DFT results

When orthorhombic BaDy2MnO5 (space group Pnma, #62) is calculated with r²SCAN+U, the electrons per atom (filled shells, Ba 5p) is 5.9, the band centre from the valence band top (filled shells, Ba 5p) is -12.92 eV, the electrons per atom (filled shells, Dy 5d) is 1.3, the band centre from the valence band top (filled shells, Dy 5d) is -4.19 eV, the electrons per atom (filled shells, Mn 3d) is 5.2 and the band centre from the valence band top (filled shells, Mn 3d) is -3.21 eV.

When monoclinic BaCaAu (space group P2_1/c, #14) is calculated with DFT (r2SCAN), the plasma frequency is 2.27 eV, the rms Fermi velocity is 3.27 ×10⁵ m/s, the resistivity times mean free path is 32.8 ×10⁻¹⁶ Ω m², the lowest plasma frequency is 2.12 eV, the highest plasma frequency is 2.54 eV and the resistivity times mean free path along best axis is 26.4 ×10⁻¹⁶ Ω m².